{"formula": "Ca3O7Zr2", "sg": "Cmc21", "xc": "r2SCAN", "net magnetization [μB per atom]": 0.00}
{"formula": "Cs2CuAuF8", "sg": "Immm", "xc": "r2SCAN + spin-orbit coupling", "spin splitting of the valence band [meV]": 0.00, "valence-band spin-splitting coefficient α [eV Å]": 0.00, "energy separation of the spin-split conduction bands [meV]": 0.00, "conduction band spin splitting parameter α_c [eV Å]": 0.00}
{"formula": "GaKO6Se2", "sg": "Pnma", "xc": "r2SCAN", "absolute value of the nuclear quadrupole coupling constant of gallium [MHz]": 5.81, "highest-frequency Ga NQR line [MHz]": 2.97}
{"formula": "AlInN3Sc", "sg": "P2/m", "case": "Pb dopant on an Al site, 1 in every 4 substituted", "xc": "r2SCAN", "ΔE_sub [eV]": 4.92}